compound & symmetry & functional & result \\
\hline
ordered BeHgS$_{0.5}$Te$_{1.5}$ & Pmm2, #25 & DFT-PBEsol & volume of the unit cell (8 atoms) 203.8 Å³ \\
RbCdF3 & Pm-3m & RPBE & volume of the unit cell (5 atoms) 94.15 Å³; volume per atom 18.83 Å³ \\
Ga$_2$TeSe & Pmma, #51 & HSE06+D3 & volume of the unit cell 421.1 Å³; number of formula units Z 4; volume per atom 26.32 Å³ \\
scandium(III) sulfide & Fddd, #70 & r²SCAN+rVV10 & volume of the unit cell 1684 Å³; number of formula units Z 16; volume per atom 21.05 Å³ \\
orthorhombic calcium hafnate & - & DFT-HSE06 & volume of the unit cell 254.4 Å³; number of atoms in the cell 20 \\
FeCo & Pnma, #62 & DFT-PBEsol & volume of the unit cell 87.36 Å³; number of atoms in the cell 8; volume per atom 10.92 Å³ \\
CaCuV$_2$O$_7$ & P2$_1$/c, #14 & r²SCAN+U & volume of the unit cell 586.5 Å³; number of formula units Z 4 \\
monocalcium aluminate & P2$_1$/m, #11 & DFT-r2SCAN & volume of the unit cell 150.8 Å³; number of formula units Z 2; volume per atom 10.77 Å³ \\
sylvite (potassium chloride) & - & DFT-r2SCAN & volume of the unit cell (Z = 4) 249.0 Å³; volume per atom 31.12 Å³ \\
lithium hydrosulfide & Ama2, #40 & DFT-r2SCAN & volume of the unit cell 188.6 Å³; number of formula units Z 4 \\
Li$_2$CoAl$_2$Si & P3m1, #156 & DFT-r2SCAN & volume of the unit cell 73.02 Å³; number of formula units Z 1 \\
Nd$_2$Pt$_3$Sn$_5$ & Cmc2$_1$, #36 & DFT-r2SCAN & volume of the unit cell 901.2 Å³; number of formula units Z 4 \\
CsNaS3 & Cmc21 & DFT-HSE06 & volume of the unit cell (Z = 4) 582.8 Å³ \\
Sr2MgMoO6 & I4/m & DFT-HSE06 & volume of the unit cell (20 atoms) 244.6 Å³ \\
YAuSi$_2$ & Cmcm, #63 & DFT-r2SCAN & volume of the unit cell 300.2 Å³; number of atoms in the cell 16 \\
PbCGe$_2$Si$_6$ & Cm, #8 & GFN1-xTB (tight binding) & volume of the unit cell (20 atoms) 420.1 Å³; volume per atom 21.00 Å³ \\
molybdenum trioxide & P4/ncc, #130 & MACE-MPA-0 (machine-learned potential) & volume of the unit cell 233.9 Å³; number of atoms in the cell 16 \\
CsRbNa2Be2F8 & P3 & MS2 & volume of the unit cell (14 atoms) 239.7 Å³; volume per atom 17.12 Å³ \\
KLaSe$_2$ & R$\bar{3}$m, #166 & r²SCAN+rVV10 & volume of the unit cell (hexagonal axes, Z = 3) 381.8 Å³ \\
K$_4$Fe$_2$O$_5$ & P2$_1$/c, #14 & PBE+U & volume of the unit cell (Z = 2) 385.9 Å³; volume per atom 17.54 Å³ \\
Zn$_2$SnGe$_2$O$_8$ & C2/c, #15 & DFT-r2SCAN & volume of the unit cell 579.3 Å³; number of formula units Z 4 \\
Cr$_2$NiSn$_3$ & Cmmm, #65 & DFT-PBEsol & volume of the unit cell (12 atoms) 221.8 Å³ \\
CdZnTe$_2$ & P$\bar{4}$m2, #115 & DFT-PBE & volume of the unit cell 131.0 Å³; number of formula units Z 1 \\
Hf6PtSn & P-3 & DFT-r2SCAN & volume of the unit cell 490.0 Å³; number of formula units Z 3 \\